Compound & Symmetry & Case & Method & Remark & Result \\
\hline
SrSnSi3O9 & P-6c2, #188 & N replacing O, site 6k at 0.42 0.29 0.25 & r2SCAN with HSE06 band edges & further charges may be stable & acceptor level (-1/0) above Ev 2.78 eV; acceptor level (-1/0) below Ec 2.95 eV \\
WAl12 & Im-3, #204 & Hg replacing Al, 1 in 24 & r2SCAN+SOC & - & near-Fermi-level density of states (DOS, window half-width ≈ 0.4 eV) 0.355 states/eV per atom \\
Ti2Cd & C2/m, #12 & - & DFT (PBEsol) & doubtful: the average over energy may be far from the value at the Fermi level itself, and can even change the other way & near-Fermi-level density of states (DOS, window half-width ≈ 0.4 eV) 0.778 states/eV per atom \\
Mg2SnS4(100) slab & Pnma, #62 & - & r2SCAN meta-GGA & - & E_surf 0.45 J/m² \\
NaNiO2(010) slab & P2_1/c, #14 & 13.5 Å film & HSE06 hybrid DFT & - & average nearest-neighbor distance ⟨dNN⟩ 1.968 Å; film thickness t from the outermost nuclear positions 12.32 Å; closest atom–atom distance 1.831 Å \\
Cr2VS4 & C2/m, #12 & - & r2SCAN meta-GGA & - & Cr 3d PDOS per atom integrated over occupied states 4.8; chromium 3d band centre (filled states only, valence band top at zero) -2.90 eV; V 3d PDOS per atom integrated over occupied states 3.8; vanadium 3d band centre (filled states only, valence band top at zero) -1.63 eV; S 3p PDOS per atom integrated over occupied states 4.7; sulfur 3p band centre (filled states only, valence band top at zero) -3.98 eV \\
ScCu2Al2 & I4/mmm, #139 & - & r2SCAN meta-GGA & - & unscreened Drude plasma energy 5.73 eV; minimum Drude plasma frequency over polarization directions 5.10 eV; energy of the lowest plasmon mode 14.78 eV; localized surface plasmon resonance quality factor −ε1/ε2 at 633 nm 0.46; solar absorptance αs (opaque) 36 %; visible light transmittance of a 10 nm film 44 % \\
SrCaAl4O8 & Imm2, #44 & - & r2SCAN meta-GGA & - & E_hull 7 meV per atom; cohesive energy 6.24 eV atom⁻¹; crystallographic density Dx 3.40 g/cm3 \\
La4YSc & Cmmm, #65 & - & r2SCAN meta-GGA & - & Drude plasma energy ħΩ_p 3.23 eV; square root of the mean-square Fermi velocity 3.53 ×10⁵ m/s; minimum plasma frequency 2.58 eV; largest principal plasma frequency 3.52 eV \\
Na2CdI4 & Cmmm, #65 & - & PBEsol+D3(BJ) & - & bulk modulus B 16 GPa \\
Cs2KHS2O8 & C2/m, #12 & on the lattice of Cs2KHSe2O8 & GW (G₀W₀@HSE06) & - & computed minimum direct band gap 8.473 eV \\
Cs2Co3F8 & C2/m, #12 & - & HSE06 hybrid DFT & - & computed energy gap 4.70 eV \\